First-principles data

formula, symmetry, case, functional, remark, result
Rb2KRuO4, C2, -, HSE, -, calculated band-gap energy 2.18 eV
BaSr4Te5, I4/mmm, -, r2SCAN+rVV10, -, bandgap pressure coefficient α_P -69.2 meV/GPa; calculated band-gap deformation potential dE_g/d ln V 2.46 eV; calculated change in the smallest direct energy gap per unit volumetric strain 2.44 eV; bulk modulus 35.5 GPa
NbPd2Pt, "I4/mmm, #139", -, r²SCAN, -, unscreened Drude ħω_p 4.81 eV; minimum unscreened plasma energy over polarizations 3.80 eV; lowest plasmon frequency 21.74 eV; solar-weighted absorptance of an optically thick sample 43 %; visible light transmittance of a 10 nm film 13 %; width of the hyperbolic frequency range 0.00 eV
Pd5AgAu2, Pbam, -, r²SCAN, -, palladium 4d occupation number per atom 9.4; E_F-referenced center of mass of the occupied Pd 4d partial DOS -2.11 eV; silver 4d occupation number per atom 9.8; E_F-referenced center of mass of the occupied Ag 4d partial DOS -4.15 eV; gold 5d occupation number per atom 9.7; E_F-referenced center of mass of the occupied Au 5d partial DOS -3.92 eV
Al0.25Ga0.75N/In0.125Al0.875N on GaN(0001), -, -, HSE06+SOC, this method failed a lab check: barrier for holes, VBM of Al0.25Ga0.75N relative to In0.125Al0.875N 0.297 eV
Zr5Si3/3C-SiC (110) metal-semiconductor junction, -, -, r²SCAN, -, interfacial energy σ 2.08 J/m^2
TiFe2B4, "Immm, #71", -, r²SCAN, -, magnetic moment at the Ti site 0.04 Bohr magnetons; magnetic moment at the Fe site 2.27 Bohr magnetons
Y5C3, R-3m, -, r²SCAN, -, calculated density 4.57 g/cm^3; decomposition energy (negative if stable) 13 meV/atom; cohesive energy per atom 5.85 eV per atom; density of states at the Fermi level 0.35 per eV per atom
BaGd2NiO5, "Immm, #71", -, r2SCAN+U, -, bulk modulus K 139 GPa
Fe (110)/cubic La (111) stack, -, -, r2SCAN+rVV10, -, ideal work of separation 3.17 J/m^2; smallest cross-interface atomic separation 2.73 angstrom; work function difference (Fe minus La) 1.45 eV
C17H14CoN2O4, P-1, -, r2SCAN+rVV10, -, J_s 0.10 T
barium indium niobate, "Fm-3m, #225", interstitial hydrogen atom (H_i), r2SCAN with HSE06 band edges, -, transition level ε(+/-) measured from the VBM 3.99 eV; transition level ε(+/-) measured down from the CBM 1.13 eV